| compound | space group | functional | result |
|---|---|---|---|
| CaNiIn4 | Cmcm | r²SCAN | mean Bader atomic volume of calcium 15.0 Å^3; mean Bader atomic volume of nickel 17.2 Å^3; mean Bader atomic volume of indium 25.5 Å^3 |
| YBiV2O8 | I-4m2 | r²SCAN | bulk modulus B 131 GPa |